DFT results

Crystal  Symmetry  Case  Method  Remark  Result  expt.
silicon triboride  Imma, no. 74  (011) face, terminated by 2 B over SiB3, from the bulk band edges  HSE06 hybrid DFT  -  surface electron affinity 4.5 eV  -
In4As3P  Pmm2  (010) surface, ending in InAs over InP, from the bulk band edges  HSE06 hybrid DFT  -  surface electron affinity 4.6 eV  -
BaMnP2Se8  P-3, no. 147  (10-10) face, 10.5-Å-thick slab  HSE06 hybrid DFT  -  surface electron affinity 5.6 eV  -
AlF6Fr2Tl  Fm-3m, no. 225  (110) face, 12.9-Å-thick slab  HISS  -  surface electron affinity 1.7 eV  -
BClN2Sr2  Pnma, no. 62  (100) face, terminated by Cl over Sr, from the bulk band edges  r2SCAN meta-GGA  -  surface electron affinity 1.0 eV  -
Al4As5Ga  I-4m2, no. 119  (100) face, 6.0-Å-thick slab  DFT-LDA  -  surface electron affinity 5.0 eV  -
CaSn4Te5  I4/mmm  (001) surface, ending in SnTe over SnTe and CaTe, from the bulk band edges  HSE06 hybrid DFT  -  surface electron affinity 3.5 eV  -
BiI2O2Y  -  2D slab  GGA-PBEsol  doubtful  electron affinity 4.3 eV  -
rock-salt zinc oxide  Fm-3m, no. 225  (311) face, terminated by half a layer of O over Zn, from the bulk band edges  HSE06 hybrid DFT  -  surface electron affinity 4.0 eV  ZnO (P63mc): surface electron affinity 4.5 eV
strontium peroxide  C2/c, no. 15  (010) face, 5.7-Å-thick slab  GGA-PBEsol  -  surface electron affinity 1.3 eV  -
Mg2Nb2O7  C2/m, no. 12  (010) face, terminated by MgO2 over Nb2O3, from the bulk band edges  HSE06 hybrid DFT  -  surface electron affinity 3.2 eV  -
CKNO  R3m, no. 160  (11-20) face, 8.3-Å-thick slab  r2SCAN meta-GGA  -  surface electron affinity 1.0 eV  -
Al6O11Sr2  Pnnm, no. 58  (010) face, terminated by 2 Al over O, from the bulk band edges  HSE06 hybrid DFT  -  surface electron affinity 1.5 eV  -
Cu2FO4P  C2/c, no. 15  (20-1) face, terminated by O over F, from the bulk band edges  HSE06 hybrid DFT  -  surface electron affinity 5.8 eV  -
Bi2BrO4Tb  P4/mmm, no. 123  (001) face, terminated by half a layer of Br over Bi, from the bulk band edges  r2SCAN meta-GGA  4f levels left out  surface electron affinity 5.2 eV  -
AlGaSrTe4  P4/nbm, no. 125  (210) face, terminated by Te over Te, Te, SrGaAl and Te, from the bulk band edges  r2SCAN+rVV10  -  surface electron affinity 4.4 eV  -